cubic aluminum chloride (AlCl₃) (I4₁32) by r²SCAN => unit cell volume (Z = 8) 919.4 Å³
tetragonal Ba₂H₂ICl (P4mm) by r2SCAN+rVV10 => unit-cell volume 159.9 Å³, number of atoms in the cell 6, volume per atom 26.65 Å³
orthorhombic ordered Mg₀.₅Cd₀.₅O (Pmmn) by GGA-PBEsol => unit cell volume 89.85 Å³, number of atoms in the cell 8
CoFe3N4 (P-43m) by r²SCAN => volume of the conventional unit cell (Z = 1) 84.96 Å³, volume per atom 10.62 Å³
orthorhombic barium copper oxide (Ba₂Cu₃O₅) (Immm) by SevenNet-0 (machine-learned potential) => unit cell volume 284.1 Å³, number of atoms in the cell 20, volume per atom 14.21 Å³
hexagonal Y-Mn-In compound YMnIn (P6₃/mmc) by r²SCAN => unit-cell volume 139.8 Å³, number of formula units Z 2, volume per atom 23.30 Å³
trigonal NiAs₂O₆ (P-31m) by GGA-PBE => unit-cell volume 90.99 Å³, number of formula units Z 1, volume per atom 10.11 Å³
monoclinic bismuth selenobromide (BiSeBr) (P2₁/m) by r2SCAN+D3(BJ) => unit cell volume 192.1 Å³, number of formula units Z 2
3R-WS2 (R3m) by r2SCAN+D3(BJ)-ATM => unit cell volume (hexagonal axes, Z = 3) 163.8 Å³
rhombohedral Cd₃ZnS₃Se (R3m) by GGA-PBEsol => unit cell volume (hexagonal axes) 576.2 Å³, number of formula units Z 3, volume per atom 24.01 Å³
tetragonal KNaLaNbO₅ (P4/nmm) by GGA-PBEsol => unit cell volume (Z = 2) 274.4 Å³
trigonal magnesium zinc antimonide (Mg₂ZnSb₂) (P3m1) by r²SCAN => volume of the unit cell 123.6 Å³, number of atoms in the cell 5
Sc5GeNb18S36 (P312) by r²SCAN => conventional cell volume 1145 Å³, number of formula units Z 1
Nb3Mo3PtAl (Pmm2) by GGA-PBEsol => unit cell volume (8 atoms) 127.5 Å³
Cs6OS2 (P-3m1) by r2SCAN+D3(BJ) => cell volume V 322.4 Å³, number of formula units Z 1
monoclinic Al₈N₄As₃P (Cm) by SevenNet-l3i5 (machine-learned potential) => unit cell volume 489.2 Å³, number of atoms in the cell 32
tetragonal iron aluminum germanide (Fe₃Al₂Ge₃) (P-4n2) by LDA => cell volume 403.2 Å³, number of formula units Z 4, volume per atom 12.60 Å³
La4RuZn3 (Fmmm) by GGA-PBEsol => unit cell volume 771.4 Å³, number of formula units Z 4
trigonal BaBe₂MgB₂O₆F₂ (P-3) by r²SCAN => cell volume V 139.9 Å³, number of formula units Z 1
tetragonal cadmium tin selenide (CdSn₄Se₅) (I4/m) by r²SCAN => unit cell volume (Z = 2) 532.4 Å³
Pd2Cu (I4/mmm) by MEAM (force field) => cell volume V (6 atoms) 79.95 Å³
tetragonal BiSeO (I4/mmm) by r²SCAN => unit cell volume (12 atoms) 248.2 Å³
tetragonal Sc-Hf-Cu compound ScHfCu₂ (P4/mmm) by GGA-PBE => unit cell volume 68.92 Å³, number of formula units Z 1
matlockite-type PbFI by r2SCAN+SOC => unit cell volume 166.1 Å³, number of formula units Z 2